We ran r2SCAN+SOC on a neutral Cu-on-Nb antisite defect (3-fold site) in CCuNb2S2 [P3m1] (24-atom cell) and found that its density of states within about 0.4 eV of the Fermi level is 0.311 states/eV per atom.

When BaK2O4Rh [I-4m2] is calculated with r2SCAN shifted to the HSE06 gap, the calculated onset above band gap is 0.14 eV, the onset of direct absorption at 10 per μm is 2.94 eV, the direct absorption at 589 nm is 0.00 per μm and the efficiency of an ideal solar cell 0.5 μm thick by direct absorption is 9.3 %.